Simulation summary

| Crystal | Symmetry | Method | Result |
|---|---|---|---|
| Al5CePt | P4/mmm | r2SCAN | energy above hull 47 meV/atom; cohesive energy 4.61 eV/atom; states at Fermi level 0.45 per eV per atom; unenhanced Sommerfeld coefficient 7.35 mJ/(mol K²); density 5.95 g/cm³; formation energy with spin-orbit coupling -0.666 eV/atom |
| CNi2Ti4 | Fd-3m | r2SCAN+DMFT at 600 K with a fixed double counting | magnetic ions' share of the states at the poorer edge of the gap by DMFT, taken as 0 if there is no gap or a wide band sets it 0.00 %; electronic heat capacity coefficient by DMFT 19.04 mJ/(mol K²) |
| BiCa2O6V | Cmc21 | r2SCAN | isochoric heat capacity (50 K) 37 J/(mol K); isochoric heat capacity (100 K) 92 J/(mol K); isochoric heat capacity (200 K) 161 J/(mol K); isochoric heat capacity (298 K) 195 J/(mol K); isochoric heat capacity (600 K) 232 J/(mol K); isochoric heat capacity (1000 K) 243 J/(mol K) |
| N7NaP4 | C2/c | r2SCAN | vibrational entropy (50 K) 4 J/(mol K); vibrational entropy (100 K) 24 J/(mol K); vibrational entropy (200 K) 80 J/(mol K); vibrational entropy (298 K) 137 J/(mol K); vibrational entropy (600 K) 283 J/(mol K); vibrational entropy (1000 K) 418 J/(mol K) |
| Br2ClTi | Ama2 | PBEsol+DMFT | electronic heat capacity coefficient γ 16.176 mJ/(mol K²) |
| ZrMoAl6 | P4/mmm | PBEsol+DMFT | electronic heat capacity coefficient γ 8.040 mJ/(mol K²) |
| Ag2Br5Cd | Cmcm | r2SCAN+rVV10 | energy above hull 68 meV/atom; cohesive energy 2.44 eV/atom; states at Fermi level 0.32 per eV per atom; unenhanced Sommerfeld coefficient 5.92 mJ/(mol K²); density 5.09 g/cm³ |
| TaIr2Co | Ama2 | PBEsol+DMFT | electronic heat capacity coefficient γ 6.396 mJ/(mol K²) |